At the r²SCAN shifted to the HSE06 gap level, NaErS2 (R-3m) shows a refractive index perpendicular to the c axis at 589 nm of 2.34 and a refractive index along the c axis at 589 nm of 2.20.
At the r²SCAN shifted to the HSE06 gap level, trigonal NaLaNiH₆ (P3m1, #156) shows a refractive index perpendicular to the c axis at 589 nm of 4.30 and a refractive index along the c axis at 589 nm of 2.86.
At the r²SCAN shifted to the HSE06 gap level, MgSnTeO6 (P-31c) shows a refractive index perpendicular to the c axis at 589 nm of 1.91 and a refractive index along the c axis at 589 nm of 1.83.
At the r²SCAN+U shifted to the HSE06 gap level, monoclinic Li₂CoF₄ (C2/m, #12) shows a refractive index at 5° from [001] at a wavelength of 589 nm of 1.44, a refractive index n along [010] at λ = 589 nm of 1.46 and a refractive index at 589 nm nearly normal to the bc plane of 1.46.
According to r²SCAN shifted to the HSE06 gap, monoclinic AuAsOSe (P2₁, #4) has a refractive index n along [010] at λ = 589 nm of 2.53, a refractive index at 589 nm nearly normal to the ab plane of 2.67 and a real part of the refractive index at 589 nm with the electric field 3° off the a axis of 2.82.
At the r²SCAN shifted to the HSE06 gap level, KLi2SbS4 (I-42m) shows a refractive index perpendicular to the c axis at 589 nm of 2.20 and a refractive index along the c axis at 589 nm of 2.15.
According to r²SCAN+rVV10 shifted to the HSE06 gap, orthorhombic Fr₂GeP₂ (Ibam, #72) has a refractive index at 589 nm for light polarized along a of 2.66, a refractive index n along [010] at λ = 589 nm of 2.68 and a refractive index along the c axis at 589 nm of 2.97.
At the r²SCAN+rVV10 shifted to the HSE06 gap level, orthorhombic C₄H₁₀ClN (Pnma, #62) shows a refractive index at 589 nm for light polarized along a of 1.61, a refractive index n along [010] at λ = 589 nm of 1.59 and a refractive index along the c axis at 589 nm of 1.62.
At the r²SCAN shifted to the HSE06 gap level, monoclinic CuHgPuO₅ (C2/c, #15) shows a refractive index at 589 nm nearly normal to the ab plane of 2.41, a refractive index n along [010] at λ = 589 nm of 2.60 and a real part of the refractive index at 589 nm with the electric field 8° off the a axis of 2.79.
According to r²SCAN shifted to the HSE06 gap+SOC, rhombohedral Na₃BiCl₆ (R3̄, #148) has a refractive index perpendicular to the c axis at 589 nm of 1.87 and a refractive index along the c axis at 589 nm of 1.92.
According to r²SCAN shifted to the HSE06 gap, KH2PO3S (Cm) has a real part of the refractive index at 589 nm with the electric field 34° off the a axis of 1.63, a refractive index n along [010] at λ = 589 nm of 1.65 and a refractive index at 14° from [001] at a wavelength of 589 nm of 1.78.
According to r²SCAN+rVV10 shifted to the HSE06 gap, tetragonal AgFe₂GaTe₄ (I4̄2m, #121) has a refractive index perpendicular to the c axis at 589 nm of 3.37 and a refractive index along the c axis at 589 nm of 3.43.